Calculated properties

| Compound | Space group | Functional | Unscreened intraband plasma energy [eV] | Minimum unscreened plasma energy over polarizations [eV] | Negative of the ratio of the real to the imaginary part of the permittivity at 633 nm | Solar absorptance αs (opaque) [%] | Luminous transmittance T_lum for a 10 nm thin film [%] |
|---|---|---|---|---|---|---|---|
| Sr-Au-In compound SrAuIn | P-6m2 | DFT-r2SCAN | 5.17 | 5.05 | 0.70 | 34 | 42 |